Computed values

When tetragonal perovskite lead(II) titanate is calculated with SevenNet-0 (machine-learned potential) (remark: doubtful: it relaxed to a cell whose proportions differ from the given one's by over 8%), the unit-cell volume is 71.31 Å³ and the number of formula units Z is 1.